Cl4 Li1 Ni1 (P-1) was studied in r²SCAN+U+rVV10, where its atomic volume equals 20 Å3/atom.

Ba2 Lu1 O6 P1 (Fm-3m) (biaxial ε∥ = +1.6%, (001) plane) was studied in r²SCAN+rVV10+SOC, where its atomic volume equals 13 Å3/atom.

Within r2SCAN meta-GGA, Cr1 Ta1 Ti1 (P3m1) is found to have an atomic volume of 16 Å3/atom.

Within BEEF-vdW, In2 La1 Pt1 (Cmcm) is found to have an atomic volume of 25 Å3/atom.

Ca1 K4 O12 Pu3 (Im-3m) was studied in r²SCAN+U, where its atomic volume equals 15 Å3/atom.

Within r2SCAN meta-GGA, Au6 In1 Sc1 (C2/m) is found to have an atomic volume of 18 Å3/atom.

MgCrV(PO4)2F2 (P-1) was studied in r²SCAN+U, where its atomic volume equals 12 Å3/atom.

Within HISS, CaAg2SiS4 (I222) is found to have an atomic volume of 21 Å3/atom.

Within DFT-LDA, GeSi8C (R3m) is found to have an atomic volume of 18 Å3/atom.

Within HISS, ordered Si0.1Ge0.9 (I-4m2) is found to have an atomic volume of 22 Å3/atom.

Au1 Ba2 Si2 (C2/m) was studied in r2SCAN meta-GGA, where its atomic volume equals 29 Å3/atom.

Cu3 Pd4 Si1 (I4/mmm) was studied in r2SCAN meta-GGA, where its atomic volume equals 13 Å3/atom.